Computed values

tetragonal TaCrO4 (No. 109) | r²SCAN+U | density of states effective mass for electrons 4.0 m_0 | Nc at 300 K 2e+20 per cm³ | separation between the lowest conduction band and the next one of the same spin 0.05 eV | valence-band hole effective mass 6.5 m_0 | hole DOS mass mdh 7.2 m_0 | effective DOS Nv (T = 300 K) 4.8e+20 per cm³
beta-Ga2O3 (No. 12), Ga_i-N_O | HSE (remark: N_O–Ga_i(+4) may not be converged) | complex binding energy (isolated defects minus complex) for N_O^{+} + Ga_i^{3+} ⇌ (N_O-Ga_i)^{4+} -0.59 eV
cubic Rn (No. 229), under 6 GPa pressure | PET-MAD-S 1.6+D3(BJ) (machine-learned potential) | volume per atom 43 Å³/atom
hexagonal AlHfPt2 (No. 194) | r²SCAN | shear modulus of elasticity 80.2 GPa | elastic modulus (E) 212 GPa | Poisson's ratio ν 0.32 | ρ_calc 14.6 g/cm3 | K 200 GPa | Ranganathan–Ostoja-Starzewski anisotropy index 0.11
gamma-TeO2, Br_O (next to 1 Te), sublattice concentration 1/16 | TASK | computed HOMO-LUMO gap 1.195 eV
Ge7C (Pmm2) | LAK | mean density of states in a window of roughly ±0.2 eV centred on EF 0.033 states/eV per atom
monoclinic HfO2, Ti_Hf-Ca_Hf | HSE (remark: the host may rearrange around Ca_Hf–Ti_Hf(+2); the host may rearrange around Ca_Hf(0)) | complex binding energy (isolated defects minus complex) for Fermi level at the host's own trapped hole's level 0.68 eV
tetragonal CuNiHfSi2 (No. 119) | r²SCAN | avg. Bader charge (Hf) 1.68 e | avg. Bader charge (Ni) -0.55 e | avg. Bader charge (Cu) -0.32 e | avg. Bader charge (Si) -0.41 e